DFT results

Q: What does HSE give for Rb2NaZnF6 (Fm-3m)?
A: The lowest optical phonon at the zone centre (negative if imaginary) is -264.1 cm⁻¹.

Q: What does HISS give for ScMnNiPt (F-43m) (on the lattice of ScMnRhPt)?
A: The lowest optical phonon at the zone centre (negative if imaginary) is 147.2 cm⁻¹.